Crystal & Space group & Theory & Result \\
\hline
fluorite-type tin dioxide & - & HSE06 hybrid DFT & unit-cell volume (Z = 4) 128.6 Å³ \\
orthorhombic LiTaS$_3$ & Pnma & DFT (PBEsol) & unit-cell volume 364.1 Å³; number of formula units Z 4 \\
orthorhombic Th$_3$Al$_4$ & Immm & r2SCAN meta-GGA & unit-cell volume 358.7 Å³; number of formula units Z 2; volume per atom 25.62 Å³ \\
Rb2GeSe3 & C2/m & r2SCAN meta-GGA & unit-cell volume 838.6 Å³; number of atoms in the cell 24 \\
monoclinic MoAu & P2$_1$/m & DFT (PBEsol) & unit-cell volume 65.86 Å³; number of formula units Z 2; volume per atom 16.47 Å³ \\
rhombohedral Cu$_3$VS$_3$Te & R3m & OFR2 & unit-cell volume (hexagonal axes, 24 atoms) 487.1 Å³ \\
hexagonal SrPd$_3$Au$_2$ & P6/mmm & PET-OMat-S (machine-learned potential) & unit-cell volume 121.0 Å³; number of formula units Z 1 \\
triclinic TaMoCoPt & P$\bar{1}$ & HSE06 hybrid DFT & unit-cell volume 57.48 Å³; number of formula units Z 1; volume per atom 14.37 Å³ \\
monoclinic In$_4$WO$_5$ & P2$_1$ & r2SCAN meta-GGA & unit-cell volume 1291 Å³; number of atoms in the cell 80 \\
hcp Ca & P63/mmc & DFT-LDA & unit-cell volume (2 atoms) 76.42 Å³ \\
orthorhombic W$_2$Si & Fddd & r2SCAN meta-GGA & unit-cell volume 690.2 Å³; number of formula units Z 16 \\
HfZrC2 & P4/mmm & r2SCAN meta-GGA & unit-cell volume 51.03 Å³; number of formula units Z 1; volume per atom 12.76 Å³ \\